{"compound": "tetragonal Cs3Pb2Cl7", "space_group": "#139", "method": "r²SCAN+rVV10", "E(VB) − E(VB−1) [eV]": 0.34}
{"compound": "triclinic Ba4Ti11O26", "space_group": "#1", "method": "r2SCAN", "second-order elastic constant C24 [GPa]": 7.8, "second-order elastic constant C25 [GPa]": -0.3, "second-order elastic constant C26 [GPa]": 0.1, "second-order elastic constant C34 [GPa]": 9.2, "second-order elastic constant C35 [GPa]": 0.4, "second-order elastic constant C36 [GPa]": 0.2}
{"compound": "tetragonal Na2SrP4O12", "space_group": "#125", "method": "r2SCAN", "G-modulus [GPa]": 39.0, "Young modulus [GPa]": 96.9, "Poisson's ratio": 0.24, "volumetric mass density [g/cm^3]": 3.08, "K [GPa]": 61.6, "universal anisotropy index A^U": 0.14}
{"compound": "tetragonal InAl2NAs2", "space_group": "#119", "system": "(001) in-plane biaxial strain of +2%", "method": "PBEsol", "lowest zone-center optical phonon frequency (negative if imaginary) [1/cm]": 56.01}
{"compound": "tetragonal AgCoP", "space_group": "#129", "method": "HSE06", "lowest zone-center optical phonon frequency (negative if imaginary) [1/cm]": 70.17}
{"compound": "Tl2PuO2F4", "space_group": "C2/m", "method": "r2SCAN", "b-axis hole effective mass [m_e]": 26}
{"compound": "cubic Na2HgPb", "space_group": "#216", "system": "free holes", "method": "HSE06 with spin–orbit coupling", "Seebeck coefficient (1e+18 cm⁻³ doping, 300 K) [uV/K]": -23, "Seebeck coefficient (1e+19 cm⁻³ doping, 300 K) [uV/K]": -23, "Seebeck coefficient (1e+20 cm⁻³ doping, 300 K) [uV/K]": -21, "Seebeck coefficient (1e+21 cm⁻³ doping, 300 K) [uV/K]": 13}
{"compound": "monoclinic Pb3SnBr6Cl2", "space_group": "#12", "method": "r²SCAN+rVV10", "E_hull [meV atom⁻¹]": 72, "atomisation energy per atom [eV atom⁻¹]": 3.06, "volumetric mass density [g/cm^3]": 5.19, "heat of formation with spin-orbit effects included [eV atom⁻¹]": -0.963}
{"compound": "triclinic Rb2PbPu3O12", "space_group": "#2", "method": "r²SCAN+U", "average QTAIM charge of Rb [e]": 0.91, "average QTAIM charge of Pb [e]": 1.51, "average QTAIM charge of Pu [e]": 2.76, "average QTAIM charge of O [e]": -0.97}
{"compound": "orthorhombic Mg2RhIrO8", "space_group": "#65", "system": "300 K", "method": "r2SCAN", "lattice contribution to the thermal conductivity [W/(m K)]": 25, "lattice contribution to thermal conductivity in the isotopically pure limit [W/(m K)]": 25, "lattice thermal conductivity at a grain size of 100 nm [W/(m K)]": 15, "phononic thermal diffusivity [mm²/s]": 8.9, "constant-volume heat capacity [MJ/(m³ K)]": 2.80, "heat-capacity-weighted anharmonic linewidth-to-frequency ratio in percent": 1.1}
{"compound": "In4As2NP", "space_group": "Cm", "system": "+1% uniaxial strain along [001]", "method": "PBEsol", "lowest zone-center optical phonon frequency (negative if imaginary) [1/cm]": 32.21}
{"compound": "orthorhombic ScGe", "space_group": "#62", "method": "r²SCAN+SOC", "density of electronic states g(E) within roughly 0.2 eV on either side of the Fermi level [states/eV per atom]": 0.425}
{"compound": "amorphous Si3N4", "system": "Pd on Si's site, mean over sites, Fermi level at the valence band's top, against fcc Pd and Si", "method": "r2SCAN", "remark": "the same calculation in HSE06 failed its lab check in oxides; a learned potential made the glass", "formation energy of the +1 charge state [eV]": 6.35, "formation energy of the 0 charge state [eV]": 6.28, "formation energy of the -1 charge state [eV]": 6.87, "formation energy of the -2 charge state [eV]": 8.29, "formation energy of the -3 charge state [eV]": 10.82}
{"compound": "trigonal ScGaAlN3", "space_group": "#156", "method": "PET-OMat-S (machine-learned potential)", "C44 [GPa]": 104.5, "Poisson's ratio νH in the Hill approximation": 0.255, "polycrystalline longitudinal sound velocity [km/s]": 8.606, "vt (polycrystal) [km/s]": 4.935, "θD from elastic constants [K]": 759.7}
{"compound": "CaCN2(01-12) (R-3m) on a SiC2N4(110) (Pn-3m) substrate", "method": "r²SCAN+rVV10", "work of interfacial separation [J/m²]": 0.76, "shortest nearest-neighbor distance across the interface [angstrom]": 1.73, "interfacial dipole [eV]": -0.79}
{"compound": "orthorhombic Ca2CuO3", "space_group": "#71", "method": "HSEsol, Reuss's bound, as under hydrostatic pressure", "bulk modulus B0 [GPa]": 126}
{"compound": "orthorhombic Cu3Au5", "space_group": "#65", "method": "r2SCAN", "ΔEf [eV atom⁻¹]": -0.03}
{"compound": "ZrIr3Ge4", "space_group": "Pm", "method": "vdW-DF2", "density of electronic states g(E) within roughly 0.2 eV on either side of the Fermi level [states/eV per atom]": 0.457}
{"compound": "orthorhombic YAg5Zn2", "space_group": "#71", "method": "r2SCAN", "DOS(EF) [per eV per atom]": 0.36}
{"compound": "3C-SiC", "system": "Ag interstitial migration, 1+ charge state", "method": "CCSD(T) embedded in RPA+", "remark": "this method missed its lab check", "3D migration barrier [eV]": 1.27}
{"compound": "trigonal PbScPuO6", "space_group": "#163", "method": "r2SCAN", "spacing between the uppermost valence band and the next one of like spin [eV]": 0.00}
{"compound": "1L PtTe2/Pb(111) interface", "method": "r²SCAN+rVV10", "unrelaxed work of adhesion [J/m²]": 0.513, "interlayer distance [angstrom]": 3.20, "contact work function [eV]": 3.90, "vacuum level shift on adding the 2D layer [eV]": 0.589}
{"compound": "hexagonal HoZn3P3", "space_group": "#194", "method": "r²SCAN shifted to the HSE06 gap", "static refractive index n(0)": 3.30, "electronic part of the relative permittivity (εel)": 10.9, "n(589 nm)": 4.04, "zero-frequency electronic birefringence Δn(0)": 0.036, "Δn at 589 nm": 0.022, "direct optical absorption onset E_onset at 1 μm⁻¹ [eV]": 2.11}
{"compound": "orthorhombic AgAu5In2", "space_group": "#55", "method": "r2SCAN", "bare conduction-electron plasma energy Ep [eV]": 7.61, "plasmonic figure of merit −ε′/ε″ at 633 nm": 1.3, "solar absorptance of an opaque sample [%]": 21, "daylight transmittance of a 10 nm film [%]": 32, "width of the photon-energy range with hyperbolic dispersion [eV]": 0.00, "interband ε2 averaged over 800–2500 nm": 23}